Simulation summary

AlMgZr8 [P4/m, no. 83] by DFT (PBEsol) -> cell volume V 214.8 Å³, number of atoms in the cell 10
PtCoMnHf [Pmmm, no. 47] by BLYP -> cell volume V 62.04 Å³, number of formula units Z 1